DFT results

compound & space group & theory & r2SCAN electron-phonon coupling constant λ at a doping of 0.1 holes per atom & ω$_{log}$ (r2SCAN, 0.1 holes/atom) [meV] & superconducting critical temperature T$_{c}$ at a hole doping of 0.1 per atom (anisotropic theory, r2SCAN) [K] & superconducting critical temperature T$_{c}$ at a hole concentration of 0.1 per atom in r2SCAN [K] \\
\hline
In$_{4}$As$_{3}$P & Pmm2, #25 & r2SCAN meta-GGA & 0.26 & 11.6 & 0.0 & 0.0 \\
NaMo$_{3}$Tc$_{3}$Te$_{3}$Se$_{5}$ & R3, #146 & r2SCAN meta-GGA & 3.05 & 9.5 & 28.0 & 28.4 \\